| Crystal | Symmetry | Functional | Remark | Result |
|---|---|---|---|---|
| rhombohedral Br6 Ca1 Cd1 In1 Na1 | No. 146 | LDA | - | volume of the conventional unit cell (hexagonal axes) 866.3 Å³; number of atoms in the cell 30 |
| tetragonal Pb2 Ru1 | No. 123 | OFR2 | - | volume of the conventional unit cell (3 atoms) 69.83 Å³ |
| monoclinic Mg1 O3 Zn2 | No. 8 | MACE-MPA-0+D3(BJ) (machine-learned potential) | - | volume of the conventional unit cell (Z = 4) 289.0 Å³ |
| rhombohedral Co3 Ga1 Se8 V1 | No. 160 | PET-OMat-S (machine-learned potential) | - | volume of the conventional unit cell (hexagonal axes) 763.2 Å³; number of formula units Z 3; volume per atom 19.57 Å³ |
| cubic O1 Ta1 Ti3 | No. 221 | HSE06 | - | volume of the conventional unit cell (Z = 1) 71.36 Å³ |
| Y2ZrP3 | Fmmm | HISS+SOC | - | volume of the conventional unit cell (24 atoms) 501.6 Å³ |
| tetragonal Cu1 In1 Pd1 Zr1 | No. 131 | PBEsol | - | volume of the conventional unit cell 134.2 Å³; number of formula units Z 2 |
| trigonal Ho2 O2 Se1 | No. 164 | r²SCAN+rVV10 | - | volume of the conventional unit cell 83.60 Å³; number of formula units Z 1 |
| hexagonal niobium monocarbide | No. 187 | OFR2 | - | volume of the conventional unit cell 23.02 Å³; number of atoms in the cell 2 |
| Mn3Al2Si3O12 garnet | - | PBE0 | - | volume of the conventional unit cell 1566 Å³; number of formula units Z 8 |
| orthorhombic Mg6 Si1 Sn2 | No. 71 | PBEsol | - | volume of the conventional unit cell 431.7 Å³; number of atoms in the cell 18 |
| orthorhombic Ge1 Pd2 Si1 | No. 26 | PET-OMat-S (machine-learned potential) | - | volume of the conventional unit cell (8 atoms) 127.0 Å³ |
| orthorhombic Hf1 Rh1 Si2 | No. 31 | HSE12s | - | volume of the conventional unit cell (8 atoms) 118.8 Å³; volume per atom 14.84 Å³ |
| tetragonal As2 Ca1 Ir4 Zn2 | No. 139 | r2SCAN | - | volume of the conventional unit cell (Z = 2) 289.4 Å³ |
| orthorhombic Bi1 La2 O4 Te2 Y1 | No. 38 | PBEsol | - | volume of the conventional unit cell (20 atoms) 407.8 Å³ |
| W2HfSnSe8 | C2/m | PET-MAD-S 1.6 (machine-learned potential) | - | volume of the conventional unit cell 590.7 Å³; number of formula units Z 2 |
| hexagonal Ge1 Pd4 Si1 | No. 187 | PBE | - | volume of the conventional unit cell 89.36 Å³; number of formula units Z 1 |
| trigonal Hg4 Mg2 Se5 Te1 | No. 156 | r2SCAN | - | volume of the conventional unit cell 354.1 Å³; number of formula units Z 1; volume per atom 29.51 Å³ |
| Fe13Ge3 | Pm-3m | HSE06 | doubtful | volume of the conventional unit cell (16 atoms) 203.0 Å³ |
| cubic Ag3 Ta1 Te4 | No. 215 | r²SCAN+rVV10 | - | volume of the conventional unit cell 257.4 Å³; number of atoms in the cell 8; volume per atom 32.17 Å³ |
| monoclinic Mo3 S1 Te7 W1 | No. 6 | optB88-vdW | - | volume of the conventional unit cell 316.1 Å³; number of formula units Z 1; volume per atom 26.34 Å³ |
| MnP-type chromium phosphide | - | PBE | - | volume of the conventional unit cell (8 atoms) 96.89 Å³ |
| Li3Sb | Immm | vdW-DF2 | - | volume of the conventional unit cell (8 atoms) 150.9 Å³ |
| MgLa2O4 | I4/mmm | r2SCAN | - | volume of the conventional unit cell 189.3 Å³; number of atoms in the cell 14; volume per atom 13.52 Å³ |
| Ga3Al2P5 | Cm | PBEsol | - | volume of the conventional unit cell 404.7 Å³; number of atoms in the cell 20; volume per atom 20.24 Å³ |
| hexagonal-diamond Ge | P63/mmc | r²SCAN+rVV10 | - | volume of the conventional unit cell (4 atoms) 90.44 Å³ |
| rhombohedral Ge3 Se4 Sn1 | No. 160 | SevenNet-l3i5 (machine-learned potential) | - | volume of the conventional unit cell (hexagonal axes) 613.3 Å³; number of formula units Z 3; volume per atom 25.56 Å³ |
| monoclinic K2 Li2 O4 Pt1 | No. 12 | PBEsol | - | volume of the conventional unit cell (18 atoms) 214.9 Å³; volume per atom 11.94 Å³ |
| kieserite-type MgH2SeO5 | No. 15 | r2SCAN | - | volume of the conventional unit cell (36 atoms) 386.6 Å³ |
| orthorhombic Mg1 O6 Si2 Zn1 | No. 23 | SevenNet-0 (machine-learned potential) | - | volume of the conventional unit cell 576.5 Å³; number of formula units Z 4 |
| Ir2I5Br | Cm | rVV10 | - | volume of the conventional unit cell 521.9 Å³; number of formula units Z 2; volume per atom 32.62 Å³ |
| K2CaSnTe4 | I-42m | r²SCAN+rVV10 | - | volume of the conventional unit cell (16 atoms) 561.1 Å³ |